Computed values

[r²SCAN] triclinic MoNbPt2Si6W (space group P1), 0% unlike-species pairs, P1 ordering: energy relative to the Cm order = -1.764 meV/atom